Task: estimate the r²SCAN+rVV10 result for C18H18CoN4O6 [P-1].
Answer: volume magnetization μ0M 0.080 T

Q: What does r²SCAN+rVV10 give for C4H5GdN2O7S [P21/c]?
A: The volume magnetization μ0M is 0.39 T.

Task: estimate the DFT-r2SCAN result for MnCoNiZn [F-43m].
Answer: volume magnetization μ0M 1.20 T and spin polarisation P(EF) -19 %

Q: What does DFT-r2SCAN give for CoNiRh [I4mm]?
A: The volume magnetization μ0M is 1.19 T and the spin polarisation P(EF) is -51 %.